Simulation summary

With HSE, we obtain for Hf4AgCu in P4/mmm a heat of formation of -0.12 eV per atom. Calculations on NdMnGeH in P4/nmm with r²SCAN yield a heat of formation of -0.74 eV per atom. Calculations on β-silver(I) iodide in P63mc with optB88-vdW yield a heat of formation of -0.20 eV per atom. Experiment gives it a formation enthalpy of -61.8 kJ/mol (iodargyrite, 298 K). With r2SCAN+rVV10, we obtain for Ba2Sr2SiTe2 in I212121 a heat of formation of -1.35 eV per atom.